Calculated properties

Na₄Np₃ZrS₈ (R3̄m, No. 166) by r²SCAN => ΔHf -1.86 eV/atom
film of TiO₂ (112) [I4₁/amd] on Bi₂Al₄O₉ (010) [Pbam] by r²SCAN+rVV10 => work of separation 0.21 J/m^2, shortest interatomic distance across the interface 2.08 Å, interfacial dipole energy 0.93 eV
AgGaSe₂O₈ (C2/m, No. 12) by HSE (remark: doubtful: it includes the strain energy of another functional's geometry) => ΔHf -0.85 eV/atom
Ce₂O₂S (P3̄m1, No. 164) by r²SCAN => in-plane electron effective mass m*ab 2.5 m_0, me* along c 2.1 m_0
AcBS3 (Pna21) by r²SCAN => energy above the hull (EAH) 0.0 meV per atom, cohesive energy per atom 5.32 eV/atom, mass density 4.84 g/cm³, formation enthalpy with spin-orbit coupling -1.596 eV/atom
Ba2CaAl2Ge2 (Immm) by r²SCAN => Ba 5d PDOS at EF (states/eV/Ba atom) 0.44, Ca 3d PDOS at EF (states/eV/Ca atom) 0.38, Al 3p PDOS at EF (states/eV/Al atom) 0.22, Ge 4s PDOS at EF (states/eV/Ge atom) 0.005, Ge 4p PDOS at EF (states/eV/Ge atom) 0.096
Sc₆AgAl₅ (Cmmm, No. 65) by r²SCAN => number of electrons in occupied 3d states per Sc atom 1.9, scandium 3d band centre (filled states only, Fermi level at zero) -1.77 eV, number of electrons in occupied 4d states per Ag atom 9.7, silver 4d band centre (filled states only, Fermi level at zero) -5.25 eV, number of electrons in occupied 3p states per Al atom 2.5, aluminum 3p band centre (filled states only, Fermi level at zero) -2.52 eV
Sc₅Ni₄Pd (P4/mmm, No. 123) by r²SCAN => bulk modulus 118 GPa
CsGdSiS₄ (P2₁2₁2₁, No. 19) by r²SCAN+rVV10 => lattice vibrational free energy at 50 K 40 meV per atom, lattice vibrational free energy at 100 K 35 meV per atom, lattice vibrational free energy at 200 K 16 meV per atom, lattice vibrational free energy at 298 K -13 meV per atom, lattice vibrational free energy at 600 K -143 meV per atom, lattice vibrational free energy at 1000 K -373 meV per atom
PtF₄ (Fdd2, No. 43), free holes by r²SCAN with spin–orbit coupling (remark: The undoped crystal's own electrons and holes change the coefficient by 10 μV/K or more up to 10¹⁸ per cm³ at 900 K, and the second set's often at heavier doping and lower temperature too. Those values hang on the gap, and on giving electrons and holes the same relaxation time. r2SCAN usually makes a gap too narrow. HSE06 gives these bands a gap of 3.33 eV; The holes are so heavy that they may hop rather than move in bands, which the calculation assumes) => S (900 K, doping 1e+18 cm⁻³) 842 uV/K, S (900 K, doping 1e+19 cm⁻³) 676 uV/K, S (900 K, doping 1e+20 cm⁻³) 477 uV/K, S (900 K, doping 1e+21 cm⁻³) 278 uV/K
M-fergusonite TmNbO₄ by r²SCAN => ΔHf -3.50 eV/atom
CaBiO₂I (110) (Cmcm, No. 63), 20.9 Å film by GGA-PBEsol => E_vac − E_CBM 2.35 eV